Q: What does DFT-PBEsol give for HfTi2Pt4Sb4 (space group I-42m)?
A: The volume of the unit cell (Z = 2) is 474.4 Å³.

Task: estimate the r2SCAN+SOC result for LiAgTe (space group P-6m2).
Answer: volume of the unit cell (3 atoms) 78.31 Å³

Q: What does AM05 give for NiMoAl10 (space group P312)?
A: The volume of the unit cell (12 atoms) is 177.9 Å³.

Q: What does PET-MAD-S 1.6 (machine-learned potential) give for Sc2AlN3 (space group I4/mmm)?
A: The volume of the unit cell is 124.8 Å³, the number of formula units Z is 2 and the volume per atom is 10.40 Å³.

Task: estimate the DFT-PBEsol result for V3Ag4 (space group Fmmm) (remark: doubtful: the cells may differ in a second way, such as a distortion that only some of them made, so their differences needn't come from the stated change).
Answer: volume of the unit cell (28 atoms) 425.5 Å³ and volume per atom 15.20 Å³

Q: What does r2SCAN+SOC give for Hg2GeTe4 (space group I-4)?
A: The volume of the unit cell is 468.3 Å³ and the number of atoms in the cell is 14.

Q: What does optB88-vdW give for AuP2I (space group Pmma)?
A: The volume of the unit cell (Z = 2) is 198.7 Å³.

Task: estimate the DFT-r2SCAN result for Hf2TaN3 (space group C2/m).
Answer: volume of the unit cell (12 atoms) 135.1 Å³

Task: estimate the DFT-PBE result for Y2AlInN4 (space group Cm).
Answer: volume of the unit cell (16 atoms) 210.8 Å³ and volume per atom 13.17 Å³

Q: What does DFT-HSE06 give for tetragonal YNbO4 (space group I41/a)?
A: The volume of the unit cell is 295.0 Å³ and the number of formula units Z is 4.

Q: What does DFT-PBEsol give for La3ScO6 (space group Amm2)?
A: The volume of the unit cell is 306.7 Å³, the number of formula units Z is 2 and the volume per atom is 15.34 Å³.

Task: estimate the DFT-PBEsol result for Be4TeSe3 (space group P-43m).
Answer: volume of the unit cell 145.4 Å³ and number of atoms in the cell 8